{"compound": "La2YIr4Ge3", "space_group": "P-4m2", "method": "r²SCAN", "volume-normalised absorption cross-section of a small spherical particle in water over 400–700 nm [μm²/μm³]": 11, "volume-normalised absorption cross-section of a small spherical particle in water over 700–1350 nm [μm²/μm³]": 5.9}
{"compound": "LaY₂Te₃", "space_group": "P-3m1", "method": "r2SCAN+rVV10", "volume-normalised absorption cross-section of a small spherical particle in water over 400–700 nm [μm²/μm³]": 26, "volume-normalised absorption cross-section of a small spherical particle in water over 700–1350 nm [μm²/μm³]": 19}
{"compound": "TaNiAu", "space_group": "Imm2", "method": "r²SCAN", "volume-normalised absorption cross-section of a small spherical particle in water over 400–700 nm [μm²/μm³]": 8.3, "volume-normalised absorption cross-section of a small spherical particle in water over 700–1350 nm [μm²/μm³]": 4.8}